Calculated properties

orthorhombic CuMnVO<sub>4</sub> in #63; r2SCAN+U with the gap of HSE06, with independent particles; extinction coefficient k of the film at 248 nm 1.05; film refractive index at 248 nm 2.33